Simulation summary

With AM05, we obtain for GeSi3C4 [Cm, #8] a cell volume of 172.2 Å³ and a number of atoms in the cell of 16.
With PET-MAD-S 1.6 (machine-learned potential), we obtain for In6PBi4Sb [P3m1, #156] a unit cell volume of 427.0 Å³ and a number of formula units Z of 1.
With PBEsol, we obtain for calcium zirconium silicide (CaZrSi2) [Amm2, #38] a unit cell volume of 156.1 Å³ and a number of atoms in the cell of 8.
With r2SCAN, we obtain for Ta5VSn6 [C2/m] a unit-cell volume (24 atoms) of 541.0 Å³ and a volume per atom of 22.54 Å³.
Calculations on titanium silver boride (TiAgB) [R-3m, #166] with r2SCAN yield a conventional cell volume (hexagonal axes) of 236.7 Å³ and a number of atoms in the cell of 18.
Calculations on gallium aluminum telluride (GaAlTe5) [Cm, #8] with r2SCAN+rVV10 yield a unit cell volume (Z = 2) of 451.8 Å³.
Calculations on ScNi4Au intermetallic [F-43m, #216] with r2SCAN yield a unit cell volume (Z = 4) of 309.6 Å³.
With PET-OMAD-S (machine-learned potential), we obtain for Ru3Pd intermetallic [Pm-3m, #221] a unit cell volume (Z = 1) of 54.39 Å³.
Calculations on ZnPb4Se4Te [I4mm, #107] with PET-OMat-S (machine-learned potential) yield a cell volume V (20 atoms) of 596.8 Å³.
Calculations on Hf2CuGe4 [Cmcm] with PBEsol yield a volume of the conventional unit cell (Z = 4) of 461.2 Å³.
Calculations on RuIr3Si8 [Cmmm] with PET-OMAD-S (machine-learned potential) yield a volume of the unit cell (Z = 2) of 362.2 Å³ and a volume per atom of 15.09 Å³.
Calculations on lithium ruthenium oxide (LiRuO3) [R-3, #148] with PBEsol yield a unit-cell volume (hexagonal axes, Z = 6) of 314.8 Å³.
With r2SCAN, we obtain for RuIrZnGa intermetallic [F-43m, #216] a conventional cell volume (Z = 4) of 216.3 Å³ and a volume per atom of 13.52 Å³.
With r2SCAN+rVV10, we obtain for thallium indium chloride (TlInCl2) [Fm-3m, #225] a cell volume (16 atoms) of 433.3 Å³ and a volume per atom of 27.08 Å³.
With r2SCAN, we obtain for Ta2W2Ru intermetallic [I4/mmm, #139] a volume of the conventional unit cell of 162.1 Å³, a number of formula units Z of 2 and a volume per atom of 16.21 Å³.
Calculations on melilite-type barium magnesium disilicate with rigid-ion Morse (force field) yield a unit-cell volume of 378.0 Å³, a number of formula units Z of 2 and a volume per atom of 15.75 Å³.
With r2SCAN, we obtain for PdAl intermetallic [R-3m, #166] a conventional cell volume (hexagonal axes) of 87.72 Å³, a number of formula units Z of 3 and a volume per atom of 14.62 Å³.
Calculations on lanthanum yttrium tantalum oxide (LaYTa2O8) [P2, #3] with HSE06 yield a unit-cell volume (Z = 1) of 156.4 Å³.
With r2SCAN+rVV10, we obtain for ScIrSbTe5 [C2/m] a unit-cell volume (Z = 4) of 913.3 Å³.
With r2SCAN, we obtain for Sn3As2Se5S [P1, #1] a unit cell volume of 309.1 Å³ and a number of formula units Z of 1.
Calculations on indium(I) oxide (In2O) [Pn-3m, #224] with PET-MAD-S 1.6 (machine-learned potential) yield a cell volume V of 124.0 Å³ and a number of formula units Z of 2.
Calculations on Ti3Ru4Zn intermetallic [R-3m, #166] with r2SCAN yield a volume of the unit cell (hexagonal axes, Z = 3) of 338.1 Å³ and a volume per atom of 14.09 Å³.
Calculations on Sc4Ru3Pd intermetallic [Cmmm, #65] with PBEsol yield a cell volume (16 atoms) of 258.4 Å³ and a volume per atom of 16.15 Å³.
Calculations on calcium indium oxide (Ca3InO) [Pm-3m, #221] with LDA yield a cell volume (5 atoms) of 107.4 Å³.